Computed values

When yttrium sesquitelluride (Y2Te3) (Immm) is calculated with the learned potential PET-MAD, at its own relaxed structure and not DFT's, the volume V after geometry optimisation with a machine-learned force field is 35.75 Å³ per atom, the E_f (MLIP energies, MLIP-relaxed geometries) is -1.688 eV atom⁻¹ and the machine-learned force field energy above the hull of competing phases at MLFF-optimised geometries is 31 meV atom⁻¹.

We ran the learned potential PET-OMATPES, at its own relaxed structure and not DFT's on MgNiAs (P6_3mc) and found that its volume V after geometry optimisation with a machine-learned force field is 15.03 Å³ per atom, its E_f (MLIP energies, MLIP-relaxed geometries) is -0.438 eV atom⁻¹ and its machine-learned force field energy above the hull of competing phases at MLFF-optimised geometries is 89 meV atom⁻¹.